Compound, Space group, System, Theory, Remark, Result
C12H14N2NiO8, P-1, -, r2SCAN+rVV10, -, electron effective mass for density of states calculations 3.5 m_e; effective density of states in the conduction band at room temperature 1.7e+20 cm⁻³; energy distance to the next-lowest conduction band with the same spin orientation 0.14 eV; opposite-spin CB edge relative to the overall CB minimum 0.02 eV; hole effective mass mh* 18 m_e; hole DOS mass mdh 9.1 m_e
1L PtTe2/NiSi2 (111), -, -, r2SCAN+rVV10 with HSE06 band edges, "this method failed a lab check: a barrier's change between two contacts, against spectra", n-type Schottky barrier 0.826 eV; p-type Schottky barrier -0.175 eV
CuZn (110) on a CaZrO3 (001) (orthorhombic perovskite structure) substrate, -, -, r2SCAN+rVV10, -, separation between the metal and substrate slabs 2.32 angstrom
Fe5Ga2Pb, I4/mmm, -, PBEsol+DMFT, -, largest persistent d-electron local moment in the paramagnet 2.488 Bohr magnetons; maximum instantaneous local moment of a d shell 2.704 Bohr magnetons
ZnAuF3, Pbca, -, r2SCAN meta-GGA, -, calculated direct band gap 0.95 eV
amorphous Si61B30Zr9 oxide, -, -, r2SCAN+rVV10, a learned potential made the glass; this method failed its lab check; its conductivities tend to be low, κAF(600 K) 0.856 W/m·K
W3GeO8, Immm, -, PET-OMAD-S (machine-learned potential), -, "polycrystalline shear modulus in the Voigt-Reuss-Hill approximation 77.55 GPa; Young's modulus (Voigt–Reuss–Hill average) 210.0 GPa; ω_max(Γ) of the simulation cell 779.0 cm-1; νH 0.354; speed of sound (longitudinal, polycrystalline) 5.946 km s⁻¹; polycrystalline shear wave velocity 2.825 km s⁻¹"
Ti48PS24, P2/m, ISPIN = 1, r2SCAN meta-GGA, -, V/N 14.6 Å^3/atom